CaSc$_{5}$In$_{6}$ (Immm) by r2SCAN => volume-normalized absorption cross section of a small nanosphere in water (400–700 nm) 15 μm²/μm³, volume-normalized absorption cross section of a small nanosphere in water (700–1350 nm) 4.6 μm²/μm³
chalcopyrite AgInS$_{2}$, shear strain of +4.5% between the [100] and [001] directions by r2SCAN => lowest Γ-point phonon frequency excluding acoustic modes (imaginary reported as negative) 32.29 cm^-1
Rb$_{2}$AlNp$_{3}$O$_{12}$ (R-3m) by HSE06 => size of the largest magnetic moment inside any neptunium atomic sphere 0.65 μ_B
K2PdCl4 (P4/mmm) by r²SCAN + spin-orbit coupling => thermoelectric power of the undoped crystal parallel to the a axis at 900 K -997 uV/K, intrinsic c-axis thermopower at 900 K 888 uV/K
Cd$_{2}$Zn$_{2}$SSe$_{3}$ (Amm2) by LDA (remark: doubtful: it includes the strain energy of another functional's geometry) => formation energy -0.6 eV/atom
YCuS$_{2}$ (Pnma), $\mathrm{Cu_{Y}}$, at the defect's most favorable μ limit by r²SCAN with HSE06 band edges => formation energy E$_{f}$ of the defect with charge -2 for a Fermi level at the top of the valence band 2.96 eV
TlV2S4 (Imm2) by r2SCAN => centroid of the occupied S 3p PDOS (E$_{VBM}$ = 0) -3.57 eV
RuNb$_{4}$S$_{8}$ (P6$_{3}$/mmc) by r2SCAN => CIELAB lightness 67, colour parameter a* -4, yellowness (b*) -2, C*$_{ab}$ 4